First-principles data

## Ti4CoAl3 (Cm)
HSE03 results
volume of the conventional unit cell (Z = 2): 245.3 Å³

## InSbTe3 (Pnma)
rVV10 results
volume of the conventional unit cell: 723.7 Å³
number of formula units Z: 4

## ThMgSi2 (I41/amd)
r2SCAN results
volume of the conventional unit cell: 660.8 Å³
number of atoms in the cell: 32
volume per atom: 20.65 Å³

## BaYNaSe3 (Cmcm)
r2SCAN results
volume of the conventional unit cell (24 atoms): 678.5 Å³

## ordered Zn0.5Hg0.5Se0.5Te0.5 (P3m1)
Stillinger-Weber (force field) results
volume of the conventional unit cell (12 atoms): 335.7 Å³

## B4N3P (Imm2)
PBE+D3(BJ) results
volume of the conventional unit cell: 166.3 Å³
number of atoms in the cell: 16

## WS2 (P-6m2)
rev-vdW-DF2 results
volume of the conventional unit cell: 59.06 Å³
number of formula units Z: 1

## D024 HfPd3
r2SCAN results
volume of the conventional unit cell: 252.4 Å³
number of atoms in the cell: 16

## NbNiSi (P4/nmm)
r2SCAN results
volume of the conventional unit cell: 80.88 Å³
number of atoms in the cell: 6
volume per atom: 13.48 Å³

## Nb4Cu8Al3Ga (I4/mmm)
r2SCAN results
volume of the conventional unit cell: 442.5 Å³
number of formula units Z: 2

## TiHfCAs (P-6m2)
SCAN results
volume of the conventional unit cell (8 atoms): 114.7 Å³
volume per atom: 14.34 Å³

## CsPbBr3 (R-3c)
HSE06 results
volume of the conventional unit cell (hexagonal axes): 1246 Å³
number of formula units Z: 6
volume per atom: 41.54 Å³

## BiSbSeSTe (Cm)
PBE+D3(BJ) results
volume of the conventional unit cell: 279.6 Å³
number of atoms in the cell: 10

## NiSe2 (P-1)
r2SCAN+rVV10 results
volume of the conventional unit cell (18 atoms): 341.3 Å³

## AgPd3Au2Sn8 (Pm)
HSE06 results
volume of the conventional unit cell (14 atoms): 313.9 Å³

## α-NaFeO2-type KBiSe2
rVV10 results
volume of the conventional unit cell (hexagonal axes, Z = 3): 373.0 Å³

## θ-Al2O3 (C2/m)
LDA results
volume of the conventional unit cell: 184.4 Å³
number of atoms in the cell: 20

## hexagonal GeO2
PBEsol results
volume of the conventional unit cell: 122.8 Å³
number of formula units Z: 3
volume per atom: 13.64 Å³

## Y5Pt4 (Pnma)
r2SCAN results
volume of the conventional unit cell (36 atoms): 830.9 Å³

## wurtzite HgSe (P63mc)
mBEEF results
volume of the conventional unit cell: 118.6 Å³
number of atoms in the cell: 4
volume per atom: 29.64 Å³

## YSiTe3 (R-3)
optB86b-vdW results
volume of the conventional unit cell (hexagonal axes, Z = 6): 978.9 Å³
volume per atom: 32.63 Å³

## La2LuScO6 (P21/c)
PBE results
volume of the conventional unit cell: 284.6 Å³
number of atoms in the cell: 20

## ordered Ba0.5Sr1.5RhH5 (Pmm2)
HSE06 results
volume of the conventional unit cell: 229.9 Å³
number of atoms in the cell: 16

## Y2Pd3 (Immm)
r2SCAN results
volume of the conventional unit cell: 206.1 Å³
number of atoms in the cell: 10
volume per atom: 20.61 Å³